lanthanum scandium telluride (LaSc$_3$Te$_6$) (P2$_1$/m, No. 11), temperature: 300 by Boltzmann equation in the hybrid HSE06 => mean lattice thermal conductivity at 300 K by the Boltzmann equation in HSE06 1.74 W/(m K), lattice thermal conductivity in its worst direction at 300 K by the Boltzmann equation in HSE06 1.09 W/(m K), ratio of the best direction's lattice thermal conductivity to the worst's at 300 K by the Boltzmann equation in HSE06 2.30, mean width of the phonons, as a share of their frequency, at 300 K by the Boltzmann equation in HSE06 1.89 %, share of the lattice thermal conductivity that is tunnelling between modes at 300 K by the Boltzmann equation in HSE06 11.44 %